Computed values

crystal & space group & functional & result \\
\hline
RePa & Cmcm, no. 63 & r2SCAN & unit cell volume 168.7 Å³; number of atoms in the cell 8; volume per atom 21.09 Å³ \\
SnBa3N & P63/mmc, no. 194 & r2SCANh & unit cell volume 346.3 Å³; number of atoms in the cell 10; volume per atom 34.63 Å³ \\
Co2GeTe5 & P2/m & r2SCAN+rVV10 & unit cell volume (16 atoms) 389.9 Å³; volume per atom 24.37 Å³ \\
Gd4W4Os11 & R-3m & r2SCAN & unit cell volume (hexagonal axes, Z = 3) 970.7 Å³ \\
Ga5B3Sb8 & R3m, no. 160 & PET-MAD-S 1.6 (machine-learned potential) & unit cell volume (hexagonal axes, Z = 3) 1181 Å³ \\
CdBa2P2 & Cmc21, no. 36 & PBE & unit cell volume 619.0 Å³; number of formula units Z 4; volume per atom 30.95 Å³ \\
BiSnSbTe4 & C2/m, no. 12 & rVV10 & unit cell volume (28 atoms) 974.2 Å³ \\
CuAu-ordered Ga2AsSb & P-4m2, no. 115 & r2SCAN+SOC & unit cell volume 102.9 Å³; number of atoms in the cell 4 \\
SnLu4CN2 & P3m1, no. 156 & r2SCAN & unit cell volume (Z = 1) 134.1 Å³; volume per atom 16.76 Å³ \\
SnGe3C4 & Pm, no. 6 & GFN1-xTB (tight binding) & unit cell volume 106.5 Å³; number of formula units Z 1; volume per atom 13.31 Å³ \\
GaRh2CaGe & I4mm, no. 107 & r2SCAN & unit cell volume (Z = 2) 179.8 Å³ \\
MgZnO2 & Cm & PBEsol & unit cell volume 283.9 Å³; number of atoms in the cell 24 \\
GaBPAs & R3m, no. 160 & HSE06 & unit cell volume (hexagonal axes, 12 atoms) 202.4 Å³; volume per atom 16.87 Å³ \\
ThCs2F6 & P-62m, no. 189 & LAK & unit cell volume (9 atoms) 174.7 Å³; volume per atom 19.41 Å³ \\
hexagonal-diamond Ge & - & PBEsol & unit cell volume 92.57 Å³; number of atoms in the cell 4; volume per atom 23.14 Å³ \\
WLi4O5 & C2/c, no. 15 & r2SCAN & unit cell volume 408.0 Å³; number of atoms in the cell 40; volume per atom 10.20 Å³ \\